Computed values

ScNbO4 (space group C2/m) | r²SCAN | density: 4.08 g/cm³ | energy above competing phases: 21 meV/atom | cohesive energy: 6.96 eV/atom
ordered Cd0.75Zn0.25S (space group I-42m) | r²SCAN | density: 4.64 g/cm³ | energy above competing phases: 8 meV/atom | cohesive energy: 2.90 eV/atom